DFT (r2SCAN) gives BaSrHf2O6 (R3) (+2.25% [0001]/[11-20] shear strain) (remark: without LO-TO splitting) a top optical phonon of 674 cm⁻¹.
DFT (r2SCAN) predicts that Cu2BeSiSe4 (I-42m) has a mean phonon frequency (Cu) of 129 cm-1, a mean phonon frequency (Be) of 414 cm-1, a mean phonon frequency (Si) of 344 cm-1 and a mean phonon frequency (Se) of 166 cm-1.
r2SCAN+rVV10 gives IrSF (R3m) (for T = 300 K) a lattice thermal conductivity within one 100 nm grain (a) of 21 W/(m K), a lattice thermal conductivity within one 100 nm grain (b) of 21 W/(m K) and a lattice thermal conductivity within one 100 nm grain (c) of 1.1 W/(m K).
DFT (r2SCAN) predicts that MgP4 (P21/c) (P = 2.5 GPa) has a longest distance from Mg to its first shell of neighbours of 2.823 Å and a change in volume of -3.573 %.
DFT (r2SCAN) predicts that LaPd2Cd (R-3m) has a resistivity times mean free path, ρλ (in the basal plane) of 11.79 10⁻¹⁶ Ω m² and a resistivity times mean free path, ρλ (along c) of 26.38 10⁻¹⁶ Ω m².
r2SCAN+rVV10 with HSE06 band edges predicts that a trigonal CaCd2As2(0001)/fergusonite PrNbO4(010) stack (remark: 4f levels left out) has a valence offset (film less substrate) of 4.28 eV and a conduction offset (film less substrate) of -0.05 eV.
DD-RSH-CAM predicts that a N vacancy (V_N) in Y3ONS2 (C2/m) (remark: further charges may be stable) has a transition level above valence band (+3/+2) of 1.58 eV, a transition level below conduction band (+3/+2) of 2.22 eV, a transition level above valence band (+2/+1) of 2.40 eV and a transition level below conduction band (+2/+1) of 1.41 eV.
DFT (r2SCAN) gives Ag2Zn7 (Cmcm) a field gradient Vzz (Ag) of 1.11 ×10²¹ V/m² and a field gradient's asymmetry (Ag) of 0.86.
r2SCAN+rVV10 predicts that hexagonal Sc2O2S(0001)/rhombohedral AgScO2(0001) has a work of separation of 0.99 J/m², a shortest distance across of 2.03 Å and an interface dipole of -0.52 eV.
hybrid DFT (HSE06) predicts that Zn4HgO5 (I4/m) (remark: doubtful) has a calculated smallest direct gap of 2.466 eV.
r2SCAN+rVV10 predicts that cubic KCl(100)/sillenite Bi12GeO20(100) has a work of separation of 0.425 J/m², a shortest distance across of 2.52 Å and an interface dipole of -0.541 eV.
DFT (r2SCAN) predicts that the ErMn2(10-11) surface (P63/mmc) (terminated by Er over Er and 2 Mn) has a work function of 2.72 eV.
DFT (r2SCAN) predicts that Mo3Se2S4 (P-6m2) (remark: signs depend on the cell's orientation) has a second-harmonic coefficient (d22) of 7.04 pm/V.
DFT (r2SCAN) gives VWMn2 (P4/mmm) a nearest neighbours (V–Mn) of 2.56 Å and a nearest neighbours (W–Mn) of 2.63 Å.
r2SCAN+rVV10 gives EuCuCmTe3 (Cmcm) an other spins edge below the valence band top of 0.63 eV and an other spins edge above the conduction band bottom of 0.01 eV.
DFT (PBEsol) predicts that a Lu-on-Gd substitution (Lu_Gd) in GdNiAl (P-62m) (site fraction 1/9) has a lattice constant a of 6.823 Å, a lattice constant c of 3.936 Å, a mean distance from the doped site to its 11 nearest neighbours of 2.977 Å and a change in volume per atom of -0.642 %.
r2SCAN+U predicts that Sr2CoUO6 (P21/c) has an electron density of states mass of 39 m_e, an effective density of conduction states at 300 K of 6e+21 per cm³, a distance to the next conduction band of its spin of 0.04 eV, a hole mass of 1.7 m_e, a hole density of states mass of 1.8 m_e and an effective density of valence states at 300 K of 5.9e+19 per cm³.
DFT-LDA predicts that lillianite (Pb3Bi2S6) (remark: from a calculation that gave no moduli) has an elastic constant C11 of 106 GPa, an elastic constant C12 of 48.9 GPa, an elastic constant C13 of 38.9 GPa, an elastic constant C33 of 102 GPa, an elastic constant C44 of -0.8 GPa and an elastic constant C66 of 43.8 GPa.
r2SCAN+SOC predicts that VCrFe2 (Cmm2) has an orbital moments (spins along a, V) of -0.008 μB, an orbital moments (spins along a, Cr) of -0.005 μB, an orbital moments (spins along b, V) of -0.011 μB and an orbital moments (spins along b, Cr) of -0.003 μB.
DFT (r2SCAN) gives TiCoPdZn (P4mm) a wavelength (dip in reflectance) of 510 nm and a reflectance (dip in reflectance) of 47 %.
rVV10 predicts that a two-dimensional structure of Hf3TiSe8 has an ionization potential of 5.53 eV.
DFT (r2SCAN) gives Zn2P3Cl (C2/c) a field gradient Vzz (Zn) of 6.74 ×10²¹ V/m², a field gradient's asymmetry (Zn) of 0.91, a quadrupole coupling size (Zn) of 19.9 MHz, a highest NQR line (Zn) of 5.34 MHz, a field gradient Vzz (Cl) of -8.46 ×10²¹ V/m² and a field gradient's asymmetry (Cl) of 0.21.
r2SCAN+rVV10 shifted to the HSE06 gap predicts that K2NaScBi2 (Ibam) has a calculated onset above band gap of 0.40 eV, an onset of direct absorption at 10 per μm of 2.02 eV and an efficiency of an ideal solar cell 0.5 μm thick by direct absorption of 21.6 %.
DFT (r2SCAN) gives Sr2CuZnO4 (P4/mmm) ((001) biaxial strain, ε = -1%) a lattice constant a of 3.739 Å, a lattice constant c of 8.932 Å, a density of 4.896 g/cm³, a mean distance to the nearest neighbour of 1.996 Å, a shortest distance from Zn to its first shell of neighbours of 1.752 Å and a longest distance from Zn to its first shell of neighbours of 1.752 Å.